{"formula": "Ca3TlAs", "sg": "Cmmm", "xc": "r²SCAN", "unit cell volume (Z = 4) [Å³]": 569.6, "volume per atom [Å³]": 28.48}
{"formula": "Sr2Ag2AsBi", "sg": "P3m1", "xc": "OFR2", "unit cell volume (6 atoms) [Å³]": 160.8}
{"formula": "C18H8Mn2O6", "sg": "P21/c", "xc": "r2SCAN+rVV10", "unit cell volume [Å³]": 789.5, "number of atoms in the cell": 68}
{"formula": "hexagonal perovskite Ba5Ta4O15", "xc": "SCAN", "unit cell volume [Å³]": 342.7, "number of formula units Z": 1}